Simulation summary

1. MoNi3 (Pm-3n): r2SCAN unit cell volume 94.00 Å³, number of atoms in the cell 8, volume per atom 11.75 Å³
2. Cs2PdCl4 (P4/mmm): PET-MAD-S 1.6 (machine-learned potential) unit cell volume 260.7 Å³, number of formula units Z 1
3. NiSn (P63/mmc): PBEsol unit cell volume (Z = 2) 67.04 Å³
4. YbNiIn2 (Cmcm): MACE-MPA-0 (machine-learned potential) unit cell volume 345.1 Å³, number of formula units Z 4
5. Ru2B3 (P6_3/mmc): r2SCAN unit cell volume (10 atoms) 94.40 Å³
6. Ta4Co3 (P6/mmm): PBEsol unit cell volume (7 atoms) 98.80 Å³, volume per atom 14.11 Å³
7. AgLiTaNbO6 (R3): MACE-MPA-0 (machine-learned potential) unit cell volume (hexagonal axes) 361.2 Å³, number of atoms in the cell 30
8. A15 V3Sn: PBE unit cell volume (Z = 2) 122.2 Å³
9. Hf12Ti35Re (Amm2): r2SCAN unit cell volume (96 atoms) 1778 Å³
10. IrAg7 (Fm-3m): HSE06 unit cell volume 544.9 Å³, number of atoms in the cell 32
11. Hg2BeSeTe2 (I-4m2): PBE unit cell volume (Z = 2) 357.0 Å³, volume per atom 29.75 Å³
12. NaVO3 (Amm2): r2SCAN+U unit cell volume 111.9 Å³, number of formula units Z 2